First-principles data

* orthorhombic Ni6Co4CuAl (Imm2): PBEsol (remark: another spin order may be lower) net magnetic moment 8.87 μB/formula unit
* Ir3Sn2Ge (P-62m): r2SCAN net magnetic moment 0.00 μB/formula unit
* monoclinic Ca2Mn3O8 (C2/m): r2SCAN net magnetic moment 9.00 μB/formula unit
* orthorhombic Cs2MgCoAg2S4 (C222): PBEsol (remark: another spin order may be lower) net magnetic moment 3.0 μB/formula unit
* orthorhombic ScNiO3 (Pnma): r2SCAN (remark: another spin order may be lower) net magnetic moment 3.0 μB/formula unit
* rhombohedral NbCo (R-3m): r2SCAN (remark: the magnetic order is undecided) net magnetic moment 0.65 μB/formula unit
* tetragonal MnCo3Cr8O16 (P-4m2): r2SCAN (remark: another spin order may be lower) net magnetic moment 10.00 μB/formula unit
* orthorhombic W7O16 (Imm2): r²SCAN+U net magnetic moment 10.00 μB/formula unit
* orthorhombic VWO4 (Pbcn): r2SCAN (remark: the magnetic order is undecided) net magnetic moment 0.00 μB/formula unit
* CrAg8 (I4/mmm): HSEsol net magnetic moment 4.58 μB/formula unit
* tetragonal PtCoCu6 (P4/mmm): PBEsol (remark: another spin order may be lower) net magnetic moment 1.38 μB/formula unit
* orthorhombic TiCr2NbO8 (C222): HSE06 (remark: another spin order may be lower) net magnetic moment 5.00 μB/formula unit
* tetragonal HfVGe (I4/mmm): PBE net magnetic moment 0.00 μB/formula unit
* Nd2Au2GaBi (P-6m2): PBE (remark: another spin order may be lower) net magnetic moment 7.26 μB/formula unit
* rhombohedral CoTcO3 (R3): r2SCAN (remark: the magnetic order is undecided) net magnetic moment 0.00 μB/formula unit
* orthorhombic V3CrO8 (Cmmm): optB86b-vdW (remark: another spin order may be lower) net magnetic moment 4.98 μB/formula unit